{"compound": "Cs4 S1 Se1", "space_group": "P4/mmm, #123", "method": "r²SCAN+rVV10", "electron mass (in the ab plane) [m_e]": 0.36, "electron mass (along c) [m_e]": 0.35}
{"compound": "As2 S1 Se2", "space_group": "C2/m, #12", "method": "r²SCAN+rVV10", "shear modulus [GPa]": 19.8, "Young's modulus [GPa]": 47.0, "Poisson ratio": 0.19, "density [g/cm³]": 4.76, "hydrostatic bulk modulus [GPa]": 19.9, "universal anisotropy index": 2.2}